Computed values

Compound  Symmetry  System  Method  Result
InGaZnO4  P2/m  Li on Zn's site next to Mg on Zn's site, an ordered alloy  r2SCAN  lowest energy found at a separation of 4.61 Å relative to the nearest-neighbor pair (charge state -1) 0.02 eV; lowest energy found at a separation of 4.68 Å relative to the nearest-neighbor pair (charge state -1) 0.03 eV
cubic yttrium oxide  Ia-3  vacancy–N complex (V_O–N_O)  r2SCAN  lowest energy found at a separation of 3.93 Å relative to the nearest-neighbor pair (charge state +1) 0.38 eV; lowest energy found at a separation of 4.24 Å relative to the nearest-neighbor pair (charge state +1) 0.24 eV; lowest energy found at a separation of 4.55 Å relative to the nearest-neighbor pair (charge state +1) 0.22 eV; lowest energy found at a separation of 4.57 Å relative to the nearest-neighbor pair (charge state +1) 0.16 eV; lowest energy found at a separation of 4.67 Å relative to the nearest-neighbor pair (charge state +1) 0.46 eV; lowest energy found at a separation of 4.87 Å relative to the nearest-neighbor pair (charge state +1) 0.52 eV
zinc-blende gallium antimonide  F-43m  Te–Ga complex (Te_Sb–Ga_Sb)  r2SCAN  lowest energy found at a separation of 6.13 Å relative to the nearest-neighbor pair (charge state -1) 0.14 eV
wurtzite ZnO  P63mc  Al on Zn's site next to Sn on Zn's site  r2SCAN  lowest energy found at a separation of 4.56 Å relative to the nearest-neighbor pair (charge state +3) -0.16 eV